We ran PBEsol on SrEuAu4Sn4 (P4mm) and found that its volume is 24.2 Å³ per atom.